Ag2 S1 Se2 Sn1 (Cmc21, No. 36) by r2SCAN+rVV10 => unit cell volume (Z = 4) 624.7 Å³
Ge2 Li1 Ru2 (Amm2, No. 38) by r2SCAN => conventional cell volume 151.1 Å³, number of formula units Z 2, volume per atom 15.11 Å³
C1 O1 Sc2 (R-3m, No. 166) by PBEsol => unit cell volume (hexagonal axes, Z = 3) 140.6 Å³, volume per atom 11.72 Å³
SrLaI4 (C2/c) by PET-OMat-S (machine-learned potential) => volume of the conventional unit cell (24 atoms) 969.1 Å³, volume per atom 40.38 Å³
Zr6RuIn2 (P-62m) by HSE06 => conventional cell volume 197.0 Å³, number of formula units Z 1, volume per atom 21.89 Å³
CaZnSe2 (P-4m2) by r2SCAN+rVV10 => unit cell volume 112.4 Å³, number of formula units Z 1
Ca1 Ir1 La2 O6 (R-3, No. 148) by r2SCAN => conventional cell volume (hexagonal axes) 412.3 Å³, number of atoms in the cell 30, volume per atom 13.74 Å³
Al1 Cu1 Te4 Zn2 (I-4, No. 82) by r2SCAN => unit cell volume 447.0 Å³, number of formula units Z 2, volume per atom 27.94 Å³
Ga1 Mn1 (Pm-3m, No. 221) by WC => unit cell volume (Z = 1) 25.05 Å³
Ir1 P1 Zr1 (P-62m, No. 189) by LDA => conventional cell volume 133.9 Å³, number of formula units Z 3
Ir1 Ni1 P1 (P4/nmm, No. 129) by r2SCAN => volume of the unit cell 72.18 Å³, number of formula units Z 2
Ag1 Au2 In1 (Amm2, No. 38) by r2SCAN => volume of the conventional unit cell (Z = 4) 294.7 Å³, volume per atom 18.42 Å³
Al5 As5 In1 N1 (Pmm2, No. 25) by r2SCAN => unit cell volume (Z = 1) 254.3 Å³
Au2 S4 Sc2 Sn1 (Pm, No. 6) by r2SCAN+rVV10 => cell volume V 1560 Å³, number of formula units Z 8, volume per atom 21.67 Å³
Si6O11(C4H10N2)(OH)2 (C2/c) by HSE06 => unit-cell volume (Z = 4) 1758 Å³
As1 Be4 Li4 P3 (Imm2, No. 44) by HSE12 => conventional cell volume 342.9 Å³, number of formula units Z 2, volume per atom 14.29 Å³
In1 Zr3 (I4/mmm, No. 139) by MS-B86bl => conventional cell volume 179.5 Å³, number of formula units Z 2
Ge1 Mn1 S2 (Pmmm, No. 47) by PBEsol => unit cell volume 69.18 Å³, number of formula units Z 1, volume per atom 17.30 Å³
Al1 Ga1 N2 Sc6 (Fm-3m, No. 225) by PET-OMat-S (machine-learned potential) => unit cell volume 684.0 Å³, number of formula units Z 4
Mo1 Nb1 (Pm-3m, No. 221) by PBEsol => volume of the unit cell 32.57 Å³, number of atoms in the cell 2
Ge1 Si1 W1 (I4mm, No. 107) by PBE => cell volume 87.18 Å³, number of formula units Z 2, volume per atom 14.53 Å³
Mo1 Rh2 Zn1 (P4/mmm, No. 123) by vdW-DF-cx => unit cell volume (4 atoms) 55.54 Å³
Ca2 Cu2 Hf1 S5 (C2/m, No. 12) by PBE0 => cell volume V (20 atoms) 391.0 Å³
C2 Nb1 Th1 (Pnma, No. 62) by r2SCAN => unit cell volume 241.3 Å³, number of atoms in the cell 16
Ca1 P2 Pd2 (I4/mmm, No. 139) by PBEsol => unit cell volume 162.7 Å³, number of atoms in the cell 10
C13H11Br2N2Sb (Cm, No. 8) by PBEsol => unit cell volume (58 atoms) 765.8 Å³
As1 Ga3 Sb2 (P63mc, No. 186) by PBEsol => unit cell volume 318.6 Å³, number of atoms in the cell 12, volume per atom 26.55 Å³
C1 Mg2 N2 O1 (R-3m, No. 166) by r2SCAN+rVV10 => cell volume V (hexagonal axes, Z = 3) 180.5 Å³
Fe2 Si3 Y3 (Cmcm, No. 63) by r2SCAN => conventional cell volume 604.2 Å³, number of formula units Z 4
S3 Sn1 Zr1 (Pnma, No. 62) by optB86b-vdW => unit cell volume (Z = 4) 473.2 Å³
As2 Na4 Zn1 (R-3m, No. 166) by HSE06 => volume of the conventional unit cell (hexagonal axes, 21 atoms) 571.7 Å³
Sn1 Zr2 (P63/mmc, No. 194) by HSE06 => cell volume (6 atoms) 131.2 Å³, volume per atom 21.87 Å³